DFT results

According to r2SCAN with HSE06 band edges, O vacancy in CaSi(BO3)2 [R-3] has a zero-phonon line energy E_ZPL for capture of an electron by the defect with charge +1 of 4.10 eV, a Franck–Condon shift for electron capture at charge +1 of 1.97 eV, an average phonon energy for electron capture in charge state +1 of 82 meV, a Huang–Rhys factor (lower bound) for electron capture in the +1 charge state of 23.9, a classical CC-diagram barrier to nonradiative electron trapping by a defect of charge +1 of 0.58 eV and a PL peak position for radiative electron capture by the +1 charge state of 2.13 eV.
According to r2SCAN, SnPt2LaSb [P4/nmm] has a density ρ of 11.3 g/cc.
At the PBEsol level, ZnCuNiY [R3m] shows a θD from elastic constants of 311.6 K.
According to HSE06, Sr3Cl2F4 [P4/nmm] has a calculated VBM–CBM gap of 7.47 eV.
According to r2SCAN+rVV10, P63/mmc Ti3Al(10-10) on Fm-3m NbN(100) has a separation work of 3.11 J/m^2, a closest atomic contact across the interface of 2.01 angstrom and a contact potential difference V_CPD of 0.483 eV.
According to r2SCAN, MgNaSbCl6 [P312] has a G_Hill of 10.44 GPa, an E_VRH of 27.34 GPa, a second-order elastic constant C11 of 46.71 GPa, a second-order elastic constant C12 of 24.15 GPa and a second-order elastic constant C13 of 14.31 GPa.
According to HSE06, InRbS2 [I4/mcm] has a CBM effective mass of 0.29 m_e.
At the r2SCAN+rVV10 level, CaMg5(CO3)(PO4)3(OH) [P-1] shows a valence-band separation Ev1 − Ev2 of 0.00 eV.